At the revPBE level, hP12-tungsten diboride shows a volume of the unit cell (12 atoms) of 112.0 Å³.

According to DFT-PBEsol, monoclinic Pb<sub>2</sub>LaTaO<sub>6</sub> (C2/m, No. 12) has a volume of the unit cell of 305.2 Å³ and a number of atoms in the cell of 20.

According to DFT-r2SCAN, tetragonal SrIrPdAl<sub>2</sub> (P4/nmm, No. 129) has a volume of the unit cell of 194.0 Å³, a number of formula units Z of 2 and a volume per atom of 19.40 Å³.

According to DFT-r2SCAN, La3CuPbS7 (P63) has a volume of the unit cell (Z = 2) of 578.4 Å³.

At the DFT-r2SCAN level, orthorhombic CaB<sub>2</sub>C<sub>4</sub> (Amm2, No. 38) shows a volume of the unit cell of 158.6 Å³ and a number of atoms in the cell of 14.

According to DFT-r2SCAN, tetragonal Sr<sub>2</sub>Ca<sub>2</sub>SbBiO (I4mm, No. 107) has a volume of the unit cell of 395.5 Å³ and a number of atoms in the cell of 14.

According to DFT-HSE06, tetragonal NiIn<sub>2</sub> (P4/mmm, No. 123) has a volume of the unit cell of 58.53 Å³, a number of formula units Z of 1 and a volume per atom of 19.51 Å³.

At the SevenNet-l3i5 (machine-learned potential) level, HfTi3Se5O3 (Pmm2) shows a volume of the unit cell of 240.1 Å³, a number of formula units Z of 1 and a volume per atom of 20.01 Å³.

At the DFT-r2SCAN level, Ti5WIn2 (I4/mmm) shows a volume of the unit cell of 283.2 Å³, a number of atoms in the cell of 16 and a volume per atom of 17.70 Å³.

At the AM05 level, trigonal ordered CdSe<sub>0.5</sub>Te<sub>0.5</sub> (P3m1, No. 156) shows a volume of the unit cell of 126.5 Å³ and a number of atoms in the cell of 4.

At the r²SCAN+rVV10 level, Ni5GeS2 (I4/mmm) shows a volume of the unit cell (Z = 2) of 214.1 Å³ and a volume per atom of 13.38 Å³.

At the DFT-r2SCAN level, K4PbO3(O2) (P-1) shows a volume of the unit cell (Z = 2) of 395.6 Å³.

According to r²SCAN+rVV10, trigonal NaLiCoS<sub>2</sub> (P3m1, No. 156) has a volume of the unit cell (Z = 1) of 86.75 Å³.

According to DFT-PBEsol, orthorhombic YHfC<sub>4</sub> (Pmmm, No. 47) has a volume of the unit cell of 60.46 Å³ and a number of atoms in the cell of 6.

According to DFT-r2SCAN, Y2MgZn2 (P4/mbm) has a volume of the unit cell of 232.8 Å³ and a number of atoms in the cell of 10.

According to SevenNet-l3i5 (machine-learned potential), rhombohedral Al<sub>3</sub>GaO<sub>6</sub> (R3, No. 146) has a volume of the unit cell (hexagonal axes) of 271.9 Å³ and a number of formula units Z of 3.

At the DFT-PBEsol level, monoclinic Mg<sub>2</sub>ZnCd<sub>3</sub>O<sub>6</sub> (Cm, No. 8) shows a volume of the unit cell (24 atoms) of 334.0 Å³.

At the DFT-r2SCAN level, hexagonal Sc<sub>3</sub>CrGa<sub>3</sub>Ge<sub>2</sub> (P-62m, No. 189) shows a volume of the unit cell (9 atoms) of 157.5 Å³.

At the PET-MAD-S 1.6 (machine-learned potential) level, hexagonal TaNbInC (P-6m2, No. 187) shows a volume of the unit cell of 125.7 Å³ and a number of formula units Z of 2.

At the DFT-r2SCAN level, tetragonal Ag<sub>2</sub>AlBS<sub>4</sub> (I-4, No. 82) shows a volume of the unit cell of 297.9 Å³ and a number of atoms in the cell of 16.

According to DFT-r2SCAN, orthorhombic MgHfNi<sub>2</sub> (Immm, No. 71) has a volume of the unit cell of 117.1 Å³ and a number of atoms in the cell of 8.

According to DFT-PBE, hexagonal LaHg<sub>2</sub> (P6/mmm, No. 191) has a volume of the unit cell of 81.20 Å³ and a number of atoms in the cell of 3.

According to DFT-r2SCAN, tetragonal Mg<sub>2</sub>CdZn<sub>2</sub>Se<sub>5</sub> (I-4m2, No. 119) has a volume of the unit cell of 506.0 Å³ and a number of formula units Z of 2.

According to r²SCAN+rVV10, kermesite (antimony oxysulfide) (P-1, No. 2) has a volume of the unit cell of 445.2 Å³ and a number of atoms in the cell of 20.